Simulation summary

scandium cobalt rhodium carbide ScCoRh₂C (space group P4/mmm, no. 123)
functional: r²SCAN
minimum cobalt–carbon bond distance d_min: 1.89 Å
minimum rhodium–carbon bond distance d_min: 2.04 Å
minimum scandium–rhodium bond distance d_min: 2.79 Å

intermetallic Sc₂RhPd₅ (space group Pbam, no. 55)
functional: r²SCAN
electric field gradient V_zz at Sc: 0.15 ×10²¹ V/m²
(V_xx − V_yy)/V_zz at the Sc site: 0.98
absolute value of the nuclear quadrupole coupling constant of scandium: 0.798 MHz
highest nuclear quadrupole resonance frequency of scandium: 0.154 MHz
electric field gradient V_zz at Rh: -3.98 ×10²¹ V/m²
(V_xx − V_yy)/V_zz at the Rh site: 0.27